Calculated properties

ZnMnTe2 [P-4m2]; r²SCAN+rVV10; basal-plane hole effective mass: 1.2 m_e; m*h,∥c: 1.2 m_e
Y2SbS [Pnma]; r2SCAN; bulk modulus: 75 GPa
pyrochlore Hg2Ru2O7; r²SCAN+rVV10; magnetic moment: 0.00 Bohr magnetons per atom
AgMgP2O7 [C2], at 600 K; r2SCAN; third-order anharmonic force in classically sampled thermal configurations as a percent of the harmonic force: 19; percentage contribution of four-phonon processes to the scattering of heat-carrying phonons: 26; 100 × κC/(κP + κC): 32
ZnBrCl [Cmc21]; HSE06; computed Eg (monolayer): 5.40 eV
cristobalite-like germanium(IV) selenide [I-42d]; r²SCAN + SOC; undoped electrical conductivity over relaxation time at 900 K: 0.00014 ×10¹⁸ per Ω m s
Sr2Au6Ga3 [R-3c]; r2SCAN; ρ × λ (worst axis): 33.2 ×10⁻¹⁶ Ω m²
MnGa2MoO6 [C2/c]; r²SCAN+U; hull distance: 56 meV per atom; crystallographic density Dx: 5.47 g/cc
ZrNbSi [I4/mmm]; r2SCAN; Vzz at the Zr nucleus: -5.16 ×10²¹ V/m²; η of the EFG at Zr: 0.00; Zr NQCC (absolute value): 22.0 MHz; max. NQR freq. (Zr): 6.59 MHz; Vzz at the Nb nucleus: -3.76 ×10²¹ V/m²; η of the EFG at Nb: 0.39
MgGeAs2 [I-42d]; N12; volume: 24.2 Å3/atom
InGaAs2, migration of the germanium interstitial, ordered zinc-blende, doubly positive; RPA+ on r²SCAN's orbitals; activation energy for migration in the (0 0 1) plane: 0.98 eV
TiTcPtAl [F-43m]; r2SCAN; conduction-band density-of-states effective mass: 3.4 m_e; electron effective density of states (Nc) at 300 K: 1.6e+20 cm⁻³; energy distance from the lowest conduction band to the next: 0.00 eV; hole effective mass: 0.22 m_e; valence band DOS mass: 0.62 m_e; NV (300 K): 1.2e+19 cm⁻³
Fe2P2O7 (iron(II) diphosphate) [C2/m], point defect Si_P, 1 in 6; r2SCAN (remark: doubtful: the reference from which the result counts may be unsound); ΔE_sub: -3.14 eV
Ca3Sc2(SeO3)6 [R-3c]; r2SCAN; modulus of rigidity (G): 27.2 GPa; elastic modulus (E): 69.4 GPa; lateral contraction ratio ν: 0.28; crystallographic density Dx: 3.75 g/cc; bulk modulus B: 48.7 GPa; universal anisotropic index: 0.97
Pb3CdSTe3 [R3m]; PET-OMAD-S (machine-learned potential); minimum optical phonon frequency ω_min at the Γ point (imaginary modes negative): 38.18 1/cm
a-Hf-Zr-Al-Si-O (cation ratio Hf:Zr:Al:Si = 68:17:10:5); r²SCAN+rVV10 (remark: a learned potential made the glass); Cahill-Pohl lower limit to the thermal conductivity at 300 K: 0.98 W/m-K; Cahill minimum lattice thermal conductivity κ_min at high temperature: 1.1 W/m-K; longitudinal sound velocity vl: 5.05 km/s; transverse elastic wave velocity: 2.65 km/s